First-principles data

compound  space group  method  result
anti-CdI2-type Ti$_{2}$O  -  rev-vdW-DF2  volume of the unit cell 36.21 Å³; number of atoms in the cell 3; volume per atom 12.07 Å³
SrV$_{2}$O$_{6}$  P$\bar{3}$1m  DFT-HSE06  volume of the unit cell 114.1 Å³; number of formula units Z 1; volume per atom 12.68 Å³
TlAc(SeO3)2  R-3  DFT-r2SCAN  volume of the conventional unit cell (hexagonal axes, 30 atoms) 577.8 Å³; volume per atom 19.26 Å³
β-BeO  -  PBEsol+D3(BJ)  volume of the unit cell (8 atoms) 56.27 Å³